Simulation summary

With PBEsol+DMFT, we obtain for SrRu2S4O2 [C2, monoclinic] (biaxially strained by -1% in the (001) plane) an electronic heat capacity coefficient γ of 8.523 mJ/(mol K²).

Calculations on Ca2LaZn [P4mm, tetragonal] with r²SCAN yield an energy above hull of 31 meV/atom, a cohesive energy of 2.53 eV/atom, a states at Fermi level of 0.62 per eV per atom, an unenhanced Sommerfeld coefficient of 5.84 mJ/(mol K²) and a density of 3.49 g/cm³.

With PBEsol+DMFT, we obtain for C15 YNi2 (calculated on the CmNi2 crystal lattice) an electronic heat capacity coefficient γ of 3.036 mJ/(mol K²).

With r²SCAN, we obtain for Ca2Pt5Ga4 [Fmmm, orthorhombic] an energy above hull of 38 meV/atom, a cohesive energy of 4.90 eV/atom, a states at Fermi level of 0.28 per eV per atom, an unenhanced Sommerfeld coefficient of 7.2 mJ/(mol K²), a density of 10.71 g/cm³ and a formation energy with spin-orbit coupling of -0.880 eV/atom.

Calculations on SnTeSe [C2/m, monoclinic] with r2SCAN+rVV10 yield an isochoric heat capacity (50 K) of 34.5 J/(mol K), an isochoric heat capacity (100 K) of 58.8 J/(mol K), an isochoric heat capacity (200 K) of 70.2 J/(mol K), an isochoric heat capacity (298 K) of 72.6 J/(mol K), an isochoric heat capacity (600 K) of 74.4 J/(mol K) and an isochoric heat capacity (1000 K) of 74.7 J/(mol K).

With PBEsol+DMFT, we obtain for Ir3Co4 [R-3m] an electronic heat capacity coefficient γ of 74.27 mJ/(mol K²).

With r²SCAN, we obtain for Y5C [R-3m, rhombohedral] an energy above hull of 31 meV/atom, a cohesive energy of 4.88 eV/atom, a states at Fermi level of 0.81 per eV per atom, an unenhanced Sommerfeld coefficient of 11.52 mJ/(mol K²) and a density of 4.43 g/cm³.

With r2SCAN+rVV10, we obtain for Cs2AgTaS4 [Fddd, orthorhombic] a vibrational entropy (50 K) of 74.4 J/(mol K), a vibrational entropy (100 K) of 152.0 J/(mol K), a vibrational entropy (200 K) of 259.2 J/(mol K), a vibrational entropy (298 K) of 330.4 J/(mol K), a vibrational entropy (600 K) of 464.8 J/(mol K) and a vibrational entropy (1000 K) of 564.8 J/(mol K).

With GGA-PBEsol, we obtain for Ta3Pd [Cmmm, orthorhombic] a lowest optical phonon at the zone centre (negative if imaginary) of 61.34 cm⁻¹, a mean linear thermal expansion coefficient at 300 K of 7.286 10⁻⁶/K, a mean Grüneisen parameter at 300 K of 1.920, a heat capacity at constant pressure at 300 K of 100.08 J/(mol K) and an entropy at 298.15 K of 155.52 J/(mol K).

With r2SCAN+DMFT at 600 K with a fixed double counting, we obtain for V6Fe3B [Cmcm, orthorhombic] (double counting: fixed, bands: r2scan, kelvin: 600) a magnetic ions' share of the states at the poorer edge of the gap by DMFT, taken as 0 if there is no gap or a wide band sets it of 0.00 % and an electronic heat capacity coefficient by DMFT of 58 mJ/(mol K²).

With GGA-PBEsol, we obtain for SrAuP [P-6m2, hexagonal] a lowest optical phonon at the zone centre (negative if imaginary) of 95.97 cm⁻¹, a mean linear thermal expansion coefficient at 300 K of 13.50 10⁻⁶/K, a thermal expansion coefficient across the c axis at 300 K of 11.17 10⁻⁶/K, a thermal expansion coefficient along the c axis at 300 K of 18.15 10⁻⁶/K, a mean Grüneisen parameter at 300 K of 1.621 and a heat capacity at constant pressure at 300 K of 73.05 J/(mol K).

Calculations on BaMgF4 (barium magnesium fluoride) [Cmc21, orthorhombic] with r²SCAN yield an isochoric heat capacity (50 K) of 27.6 J/(mol K), an isochoric heat capacity (100 K) of 66.6 J/(mol K), an isochoric heat capacity (200 K) of 111.6 J/(mol K), an isochoric heat capacity (298 K) of 129.6 J/(mol K), an isochoric heat capacity (600 K) of 144.0 J/(mol K) and an isochoric heat capacity (1000 K) of 147.6 J/(mol K).